Computed values

Q: What does PBE+D3(BJ) give for InGaTe₂ [P6̄m2]?
A: The unit cell volume is 259.2 Å³, the number of formula units Z is 2 and the volume per atom is 32.40 Å³.

Task: estimate the HSE06 result for La₈Ti₈Sb₇AsO₄₈ [P312].
Answer: unit cell volume (Z = 1) 966.2 Å³

Q: What does AM05 give for KNaMg₂Bi₂ [P4mm]?
A: The volume of the conventional unit cell (6 atoms) is 190.0 Å³ and the volume per atom is 31.67 Å³.

Q: What does PET-MAD-S 1.6 (machine-learned potential) give for Ga2Al2Bi3Sb [C2]?
A: The conventional cell volume is 503.2 Å³ and the number of atoms in the cell is 16.

Task: estimate the rigid-ion Morse (force field) result for MgZnO₂ [R3m].
Answer: unit-cell volume (hexagonal axes) 142.6 Å³ and number of formula units Z 3

Task: estimate the r2SCAN result for ReFe₄ [Fmmm].
Answer: unit cell volume (20 atoms) 250.6 Å³

Q: What does r²SCAN-L give for Ti₄WRu₃ [I4/mmm]?
A: The cell volume (16 atoms) is 238.7 Å³ and the volume per atom is 14.92 Å³.

Task: estimate the r²SCAN+U result for KFe(HSO₄)(SO₄)·2H₂O [P1].
Answer: unit-cell volume (Z = 1) 209.4 Å³

Task: estimate the r2SCAN result for Sr₂RhPt₃Ga₄ [P4̄m2].
Answer: conventional cell volume (Z = 1) 194.5 Å³

Task: estimate the PBEsol result for PbC₃O₈ [Immm].
Answer: cell volume 264.2 Å³ and number of formula units Z 2

Task: estimate the r2SCAN result for Fr2Pb(NO3)2Cl2 [I41/amd].
Answer: unit cell volume (52 atoms) 1104 Å³ and volume per atom 21.23 Å³

Q: What does BLYP give for K₂MgI₄ [I4/mmm]?
A: The cell volume (Z = 2) is 651.7 Å³.

Q: What does PBEsol give for Ba₂SiGeTe₆ [P1]?
A: The unit-cell volume is 350.0 Å³ and the number of formula units Z is 1.

Task: estimate the PET-OMat-S (machine-learned potential) result for paraelectric LiNbO3 [R-3c].
Answer: volume of the unit cell (hexagonal axes) 331.9 Å³ and number of atoms in the cell 30

Q: What does PBE+D3(BJ) give for ordered WSe₁.₅S₀.₅ [Cm]?
A: The unit cell volume (12 atoms) is 230.8 Å³.

Q: What does r2SCAN give for LiRuF₅ [C2/c]?
A: The unit cell volume (Z = 4) is 358.1 Å³.